DFT results

compound  space group  theory  result
Li8Sr8Mg2Ga8Al13SiN31  P1, no. 1  r²SCAN  unit-cell volume 847.0 Å³; number of formula units Z 1
CsZnInCl6  P312, no. 149  r²SCAN  unit cell volume (Z = 1) 287.7 Å³
In4SbTe3S  Cm, no. 8  PBEsol  unit cell volume (Z = 2) 505.3 Å³; volume per atom 28.07 Å³
ScHfAu4  P4/mmm, no. 123  AM05  volume of the conventional unit cell 106.7 Å³; number of formula units Z 1
yttrium orthoaluminate  R-3c, no. 167  PBE  volume of the unit cell (hexagonal axes, 30 atoms) 311.7 Å³
GaInS3  R-3, no. 148  PBEsol+D3(BJ)  unit cell volume (hexagonal axes, 30 atoms) 594.1 Å³; volume per atom 19.80 Å³
Na2CdSnS4  C2, no. 5  PBEsol  unit cell volume 421.1 Å³; number of formula units Z 2; volume per atom 26.32 Å³
Sr2Ti2O5  P4/mmm  r²SCAN+U  conventional cell volume 119.7 Å³; number of formula units Z 1; volume per atom 13.30 Å³
Ru2CrSn  Fm-3m, no. 225  r²SCAN  cell volume V (Z = 4) 237.3 Å³
La4RuAu3  Pm, no. 6  r²SCAN  cell volume (Z = 1) 214.5 Å³
Zn2STe  P3m1, no. 156  PET-OMAD-S (machine-learned potential)  unit cell volume 93.99 Å³; number of formula units Z 1
Pb3SnS2Se2  Pmm2  HSE06  unit cell volume 221.0 Å³; number of atoms in the cell 8
Mg2CdZn2O5  R3m, no. 160  PBE  unit cell volume (hexagonal axes) 394.2 Å³; number of formula units Z 3; volume per atom 13.14 Å³
Al2B3P4As  R3m, no. 160  PET-OMAD-S (machine-learned potential)  cell volume V (hexagonal axes, 30 atoms) 458.3 Å³
SnMo6Se8  R-3  r²SCAN+rVV10  unit-cell volume (hexagonal axes) 939.2 Å³; number of formula units Z 3
Na2LiI3Br6  C2/m, no. 12  AM05  cell volume (24 atoms) 887.8 Å³; volume per atom 36.99 Å³